delafossite CuInO2 in R-3m, rhombohedral was studied in PET-OMat-S (machine-learned potential), where its volume of the conventional unit cell (hexagonal axes) equals 170.9 Å³ and its number of atoms in the cell equals 12.
Within PET-OMat-S (machine-learned potential), triclinic AlGaPd2Te8 in P-1, triclinic is found to have a unit-cell volume of 315.2 Å³ and a number of formula units Z of 1.
tetragonal H4HfZr in P4/mmm, tetragonal was studied in DFT-PBEsol (remark: doubtful: the cells may differ in a second way, such as a distortion that only some of them made, so their differences needn't come from the stated change), where its unit cell volume equals 52.34 Å³, its number of formula units Z equals 1 and its volume per atom equals 8.723 Å³.
orthorhombic O4SnW in Pnna, orthorhombic was studied in hybrid DFT (HSE06), where its unit cell volume equals 332.9 Å³ and its number of formula units Z equals 4.
cubic CdHg3S4 in P-43m, cubic was studied in DFT-PBEsol, where its unit cell volume equals 201.5 Å³ and its number of formula units Z equals 1.
Within DFT (r2SCAN), rhombohedral CuF3Hf15O45Sr16 in R3, rhombohedral is found to have a unit-cell volume (hexagonal axes) of 3302 Å³, a number of formula units Z of 3 and a volume per atom of 13.76 Å³.
Within SevenNet-l3i5 (machine-learned potential), tetragonal Ge2NpRu2 in I4/mmm, tetragonal is found to have a volume of the unit cell of 178.6 Å³ and a number of formula units Z of 2.
Y3Pd2In3 in P-62m was studied in PET-MAD-S 1.6 (machine-learned potential), where its unit-cell volume (Z = 1) equals 187.2 Å³ and its volume per atom equals 23.40 Å³.
Within hybrid DFT (HSE06), AlCo2Ni in P4/mmm (remark: doubtful: it relaxed to a cell whose proportions differ from the given one's by over 8%) is found to have a unit-cell volume of 46.90 Å³, a number of atoms in the cell of 4 and a volume per atom of 11.72 Å³.
Within r2SCAN+D3(BJ)-ATM+SOC, Nb3Mo in P4/mmm is found to have a unit-cell volume (Z = 1) of 68.54 Å³ and a volume per atom of 17.14 Å³.
monoclinic CuP2 in P2_1/c, monoclinic was studied in r2SCAN0, where its unit cell volume (Z = 4) equals 192.6 Å³.
tetragonal C2CrTa in P4/mmm, tetragonal was studied in DFT-PBE, where its unit cell volume (4 atoms) equals 41.26 Å³.
orthorhombic MoSe4W in Pmma, orthorhombic was studied in PBE+D3(BJ), where its cell volume (12 atoms) equals 237.0 Å³.
Within DFT (r2SCAN), Ba2Pt3 in R-3m is found to have a volume of the unit cell (hexagonal axes) of 381.9 Å³, a number of atoms in the cell of 15 and a volume per atom of 25.46 Å³.
Within SOGGA, BiSO in I4/mmm is found to have a cell volume of 219.3 Å³ and a number of formula units Z of 4.
orthorhombic Cu3Ni3Sn2 in Amm2, orthorhombic was studied in MACE-MPA-0 (machine-learned potential), where its unit cell volume equals 218.1 Å³, its number of atoms in the cell equals 16 and its volume per atom equals 13.63 Å³.
La2IrPt3Sn4 in P-4m2 was studied in DFT (r2SCAN), where its cell volume (10 atoms) equals 225.0 Å³ and its volume per atom equals 22.50 Å³.
tetragonal Ga2GeSe in I-42d, tetragonal was studied in optB86b-vdW, where its conventional cell volume (16 atoms) equals 388.3 Å³.
monoclinic Ge3Ir7NiSn in Cm, monoclinic was studied in DFT-PBEsol, where its unit cell volume equals 346.2 Å³, its number of atoms in the cell equals 24 and its volume per atom equals 14.43 Å³.
Within DFT-PBEsol, monoclinic O6PbSnSr2 in C2/m, monoclinic is found to have a volume of the conventional unit cell of 289.3 Å³, a number of atoms in the cell of 20 and a volume per atom of 14.46 Å³.
MgBe2Se3 in Cc was studied in PET-OMAD-S (machine-learned potential), where its cell volume V equals 470.1 Å³ and its number of atoms in the cell equals 24.
tetragonal CdTe2Zn in P-4m2, tetragonal was studied in PBEsol+D3(BJ), where its conventional cell volume equals 119.2 Å³ and its number of formula units Z equals 1.
Within DFT (r2SCAN), monoclinic Ge2Si2Sn in Cm, monoclinic is found to have a unit cell volume (20 atoms) of 475.5 Å³.
half-Heusler PdSbY was studied in DFT-PBEsol, where its conventional cell volume (Z = 4) equals 276.0 Å³ and its volume per atom equals 23.00 Å³.